First-principles data

Calculations on GeSi4C4Sn (Imm2) with GFN1-xTB (tight binding) yield a conventional cell volume of 264.6 Å³ and a number of atoms in the cell of 20.

With DFT (r2SCAN), we obtain for CoHg₂ (P4/mmm) a conventional cell volume (Z = 1) of 60.36 Å³.

Calculations on Sr₂Co₂Ge₂C (C2/m) with DFT (r2SCAN) yield a conventional cell volume (14 atoms) of 266.4 Å³ and a volume per atom of 19.03 Å³.

With PET-OMAD-S (machine-learned potential), we obtain for Tl₂Cu₂STe (Amm2) a conventional cell volume of 309.3 Å³ and a number of formula units Z of 2.

With DFT (r2SCAN), we obtain for ScNi₄Al₈ (I4/mmm) a conventional cell volume (Z = 2) of 358.0 Å³.

With r2SCAN+rVV10, we obtain for Sn₂SeTe (Pmn2₁) a conventional cell volume of 238.9 Å³, a number of formula units Z of 2 and a volume per atom of 29.86 Å³.

With r2SCAN-L, we obtain for MoNiCu₂ (P4mm) a conventional cell volume (4 atoms) of 49.88 Å³.

With DFT (r2SCAN), we obtain for Ti₃MoCo₂ (P4/mmm) a conventional cell volume of 84.84 Å³ and a number of formula units Z of 1.